According to r2SCAN+rVV10, BaSrMnSe<sub>3</sub> (Pnma) has a field gradient Vzz (Ba) of -5.85 ×10²¹ V/m², a field gradient's asymmetry (Ba) of 0.85, a quadrupole coupling size (Ba) of 33.4 MHz, a highest NQR line (Ba) of 18.6 MHz, a field gradient Vzz (Sr) of -2.00 ×10²¹ V/m² and a field gradient's asymmetry (Sr) of 0.39.
At the r2SCAN+rVV10 level, Eu<sub>2</sub>TeBr<sub>2</sub> (R-3m) shows a band centre from the valence band top (filled shells, Te 5p) of -3.21 eV, an electrons per atom (filled shells, Br 4p) of 5.3 and a band centre from the valence band top (filled shells, Br 4p) of -4.73 eV.
According to r²SCAN, MgB2O4 (I-4) has a bulk modulus of 179 GPa.
At the r2SCAN+U level, AgNiP<sub>4</sub>O<sub>12</sub> (C2/c) shows an electrons per atom (filled shells, Ag 4d) of 9.3, a band centre from the valence band top (filled shells, Ag 4d) of -2.31 eV, an electrons per atom (filled shells, Ni 3d) of 8.2, a band centre from the valence band top (filled shells, Ni 3d) of -2.08 eV, an electrons per atom (filled shells, P 3p) of 1.1 and a band centre from the valence band top (filled shells, P 3p) of -6.27 eV.
According to r²SCAN, the O 1s core level of Sr3V2O8 (R-3m) (reference: IrO2, in space group 136) has a binding energy from the valence band top of 527.74 eV, a binding energy shift of -2.26 eV, an initial state part of the shift of -3.71 eV and a screening part of the shift of 1.45 eV.
At the HSE06 level, MgPtPd<sub>2</sub> (P4/mmm) shows a bulk modulus of 155 GPa.
According to r²SCAN, CaCrO<sub>4</sub>·H<sub>2</sub>O (Pbca) has an electrons per atom (filled shells, Cr 3d) of 3.9, a band centre from the valence band top (filled shells, Cr 3d) of -3.46 eV, an electrons per atom (filled shells, O 2p) of 4.8, a band centre from the valence band top (filled shells, O 2p) of -2.11 eV, an electrons per atom (filled shells, H 1s) of 0.3 and a band centre from the valence band top (filled shells, H 1s) of -6.44 eV.
According to r2SCAN+U, CoMn(PO<sub>4</sub>)<sub>2</sub> (P1) has an electron density of states mass of 3.4 m_e, an effective density of conduction states at 300 K of 1.6e+20 per cm³, a distance to the next conduction band of its spin of 0.02 eV, a distance to the conduction bottom of the other spin of 0.30 eV, a hole mass of 3.5 m_e and a hole density of states mass of 2.6 m_e.
At the r2SCAN+rVV10 level, Rb<sub>2</sub>Sb<sub>4</sub>S<sub>7</sub> (P2<sub>1</sub>/c) shows an electron mass (at 14° from a) of 0.19 m_e, an electron mass (along b) of 0.46 m_e and an electron mass (at 14° from the normal to the ab plane) of 1.3 m_e.
According to r²SCAN, Zr<sub>5</sub>In<sub>3</sub> (Cmmm) has a plasma frequency of 2.77 eV, a rms Fermi velocity of 2.99 ×10⁵ m/s, a resistivity times mean free path of 20.5 ×10⁻¹⁶ Ω m², a lowest plasma frequency of 2.69 eV, a highest plasma frequency of 2.82 eV and a resistivity times mean free path along best axis of 19.0 ×10⁻¹⁶ Ω m².
According to r²SCAN, Rh2AsBi (P21/c) has a shortest distance between two atoms of 2.390 Å.
According to rVV10, CSe<sub>2</sub> (P4<sub>2</sub>/mnm) has a volume of 29.4 Å³ per atom.